Crystal  Symmetry  Functional  Result
hexagonal SrNi2Rh3  P6/mmm, No. 191  r2SCAN  Vzz at the Sr nucleus 3.30 ×10²¹ V/m²; ηQ(Sr) 0.00; absolute value of eQV_zz/h at the strontium nucleus 24.3 MHz; highest nuclear quadrupole resonance frequency of strontium 4.05 MHz; Vzz at the Ni nucleus 0.81 ×10²¹ V/m²; ηQ(Ni) 0.00
Sc2V2Ge2N  I4/mmm  r2SCAN  Vzz at the N nucleus 0.89 ×10²¹ V/m²; ηQ(N) 0.22; absolute value of eQV_zz/h at the nitrogen nucleus 0.440 MHz; highest nuclear quadrupole resonance frequency of nitrogen 0.353 MHz